Task: estimate the PBEsol result for Ru4PdNi3Si4 in No. 6.
Answer: cell volume V 146.8 Å³ and number of formula units Z 1

Q: What does MACE-MPA-0 (machine-learned potential) give for molybdenum tetraphosphide in No. 15?
A: The cell volume V (20 atoms) is 319.1 Å³ and the volume per atom is 15.96 Å³.

Q: What does r2SCAN+D3(BJ) give for TaNbTe in No. 99?
A: The cell volume V is 127.9 Å³ and the number of atoms in the cell is 6.

Q: What does r2SCAN give for YIr3B4 in No. 176?
A: The cell volume V is 181.1 Å³ and the number of formula units Z is 2.

Task: estimate the r2SCAN result for Ba5PdAg2O in No. 36.
Answer: cell volume V (Z = 4) 1330 Å³

Task: estimate the r2SCAN+rVV10 result for Y4Te3S4 in No. 12.
Answer: cell volume V 604.8 Å³ and number of atoms in the cell 22

Q: What does PBEsol give for Ba2LaSbO6 in C2/m?
A: The cell volume V (20 atoms) is 320.2 Å³.

Q: What does r2SCAN give for Lu2ZrInO in No. 123?
A: The cell volume V is 96.81 Å³ and the number of atoms in the cell is 5.

Task: estimate the r2SCAN result for ZrPtSi in No. 189.
Answer: cell volume V (Z = 3) 147.8 Å³

Q: What does PBE give for MgSnGeO5 in No. 38?
A: The cell volume V is 393.5 Å³ and the number of atoms in the cell is 32.

Task: estimate the MACE-MPA-0 (machine-learned potential) result for AcCuTeO6 in No. 149.
Answer: cell volume V (Z = 1) 128.4 Å³

Q: What does PBEsol give for SnPb6Si in No. 38?
A: The cell volume V is 445.9 Å³, the number of atoms in the cell is 16 and the volume per atom is 27.87 Å³.